Calculated properties

We ran r2SCAN on CrB-type SrGe and found that its total magnetic moment per formula unit is 0.00 μB.
When Ba₃InO₃N (Pmn2₁, #31) is calculated with r2SCAN+rVV10, the magnetic moment is 0.00 μB/formula unit.
We ran r2SCAN on KMgAlF₆ (F4̄3m, #216) and found that its net moment is 0.00 μB/formula unit.
We ran r2SCAN on LiTbS2 (R-3m) (remark: 4f moments left out) and found that its net moment per formula unit is 0.00 μB.
We ran r2SCAN on CsSrCl₃ (P2₁3, #198) and found that its magnetic moment is 0.00 μB per formula unit.
When Mo2PTe2 (R-3m) is calculated with PBE+D3(BJ) (remark: another spin order may be lower), the magnetic moment is 0.62 μB/formula unit.
When Ti₄VN₅ (C2/m, #12) is calculated with r2SCAN, the net magnetic moment per f.u. is 0.00 Bohr magnetons.
When Fe₈Li₃ZnGe₄ (I4/mmm, #139) is calculated with PBEsol (remark: another spin order may be lower), the total magnetic moment is 13.93 μB per formula unit.
We ran r2SCAN on Sc₈Cu₂Ag (C2/m, #12) and found that its total magnetic moment is 0.00 μB per formula unit.
We ran r2SCAN+U on Li₅VSi₂O₈ (P2₁, #4) (remark: the magnetic order is undecided) and found that its total spin moment per formula unit is 2.00 μB.
We ran r2SCAN on BaTm2O4 (Cmcm) (remark: 4f moments left out) and found that its total magnetic moment is 0.00 μB/formula unit.
When ScGaAl₂S₆ (R3m, #160) is calculated with HSE06+D3, the total spin moment is 0.00 μB/formula unit.